DFT results

r²SCAN+U gives trigonal LiMnScF6 in #163 a mean atomic volume of 11.8 A^3/atom.